First-principles data

HSE06 gives the Cl(O) defect in a-Al2SiO5 (site average) (remark: this method missed its lab check; a learned potential made the glass; HSE06 spreads holes too much in silica; only 1 of 6 sites gave a value) an Et − EV, vertical transition 0 → +1 of 2.08 eV, a vertical (Franck–Condon) 0 → +1 transition level below the CBM of 3.69 eV, an Et − EV, vertical transition -1 → 0 of 0.42 eV and a vertical (Franck–Condon) -1 → 0 transition level below the CBM of 5.34 eV.